Computed values

We ran r2SCAN+rVV10 on the (10-10) surface of NaTlF4 (space group P63mc) and found that its E_vac − E_VBM (semilocal DFT) is 9.47 eV and its surface electron affinity (semilocal DFT) is 6.28 eV.

When the (100) surface of SrSiO3 (space group Cmcm) is calculated with r2SCAN+rVV10, the E_vac − E_VBM (semilocal DFT) is 6.30 eV and the surface electron affinity (semilocal DFT) is 1.09 eV.